TiV5Mo4 in P4/mmm was studied in r²SCAN, where its μ0M equals 0.15 T and its spin polarisation P(EF) equals -18 %.
monoclinic K₃TmY₂S₆ in C2/m was studied in r2SCAN+rVV10 shifted to the HSE06 gap (remark: 4f levels left out), where its lowest photon energy with direct absorption coefficient α_dir ≥ 1 μm⁻¹ equals 4.03 eV, its calculated optical absorption onset relative to Eg equals 0.75 eV, its lowest photon energy with direct absorption coefficient α_dir ≥ 10 μm⁻¹ equals 4.09 eV, its direct optical absorption coefficient α at λ = 589 nm equals 0.00 per μm and its photovoltaic efficiency limit of a 0.5 μm film from direct optical transitions equals 0.0 %.
Within r2SCAN+rVV10, NaPu2Br6 in R3 is found to have a calculated bandgap energy of 0.3 eV.
hexagonal magnesium imide in P6/m was studied in r²SCAN (remark: without LO-TO splitting), where its highest Γ-point phonon frequency equals 3463 cm-1.